We ran r2SCAN+rVV10 on AgHg2PaI6 (space group P-3m1) and found that its per-atom electron population of the occupied Ag(4d) states is 9.9, its VBM-referenced center of mass of the occupied Ag 4d partial DOS is -3.15 eV, its per-atom electron population of the occupied Hg(5d) states is 10, its VBM-referenced center of mass of the occupied Hg 5d partial DOS is -4.14 eV, its per-atom electron population of the occupied Pa(6d) states is 2.9 and its per-atom electron population of the occupied Pa(5f) states is 1.8.